| crystal | space group | system | theory | result |
|---|---|---|---|---|
| CdZnP4 | Pc | [010]–[001] shear strain: +4.5% | GGA-PBEsol | lowest ω_opt(Γ) (< 0 if imaginary) 65.46 cm-1; mean electronic dielectric constant ε∞ 10.35; orientationally averaged refractive index in the long-wavelength limit 3.217 |
| Cu2PtNiSr4P4 | Imm2 | (001) in-plane biaxial strain of +2%, no out-of-plane cell relaxation | r²SCAN | lowest ω_opt(Γ) (< 0 if imaginary) 71.10 cm-1 |
| Sr2Ir2AlSi | P4mm | -4.5% biaxial strain in the (001) plane | HSE | lowest ω_opt(Γ) (< 0 if imaginary) 93.93 cm-1 |
| Zn2Zr3Y2 | R3m | - | PET-MAD-S 1.6 (machine-learned potential) | lowest ω_opt(Γ) (< 0 if imaginary) 63.58 cm-1 |